Task: estimate the r²SCAN result for Ag2Au6In (C2/m).
Answer: single-crystal elastic constant C46 -4.1 GPa

Q: What does r²SCAN give for Cs$_2$Cu$_2$P$_6$O$_{18}$·8H$_2$O (#2)?
A: The dE_g/dP is -62.5 meV/GPa, the calculated dE_g/d ln V is 1.36 eV, the calculated derivative of the smallest direct gap with respect to ln V is 1.36 eV and the modulus of hydrostatic compression is 21.7 GPa.